## LiPuClF₄ [C2/m, no. 12]
DFT-r2SCAN results
conventional cell volume: 476.0 Å³
number of atoms in the cell: 28